At the r2SCAN+D3(BJ)-ATM level, Ba2 Ga1 Nb1 O6 (space group Fm-3m, no. 225) shows a conventional cell volume (40 atoms) of 521.1 Å³ and a volume per atom of 13.03 Å³.
According to DFT-LDA, TaP (space group P63/mmc) has a conventional cell volume (8 atoms) of 123.2 Å³.
At the GGA-PBE level, Er1 Ni5 Sn1 (space group Pnma, no. 62) shows a conventional cell volume of 395.4 Å³, a number of formula units Z of 4 and a volume per atom of 14.12 Å³.
At the PET-OMat-S (machine-learned potential) level, ordered Ti0.75Zr0.25O2 (space group P-4m2, no. 115) shows a conventional cell volume (12 atoms) of 126.2 Å³.